Computed values

Task: estimate the PBEsol, with HSE06's band energies result for K3Cu3P2 (R-3m, no. 166) (carriers: electrons).
Answer: electron mobility from full matrix elements, along the best axis 97 cm²/(V s), electron mobility in the basal plane, where the crystal is tetragonal, trigonal or hexagonal 97 cm²/(V s), electron mobility along c, where the crystal is tetragonal, trigonal or hexagonal 54 cm²/(V s), weighted electron mobility, the mobility times the density-of-states mass to the power 3/2 90 cm²/(V s), momentum relaxation time of electrons 21 fs and size of the Seebeck coefficient with 10¹⁸ electrons per cm³, by that model 480 μV/K

Q: What does PBEsol, with HSE06's band energies give for Ca3TeO6 (R3, no. 146) (carriers: electrons)?
A: The electron mobility from full matrix elements, along the best axis is 54 cm²/(V s), the electron mobility in the basal plane, where the crystal is tetragonal, trigonal or hexagonal is 54 cm²/(V s), the electron mobility along c, where the crystal is tetragonal, trigonal or hexagonal is 46 cm²/(V s), the weighted electron mobility, the mobility times the density-of-states mass to the power 3/2 is 22 cm²/(V s), the momentum relaxation time of electrons is 17 fs and the acoustic phonons' share of the electrons' resistance, to the nearest 5% is 10 %.